[DFT (r2SCAN)] TiGa3 in I4/mmm: formation energy = -0.37 eV/atom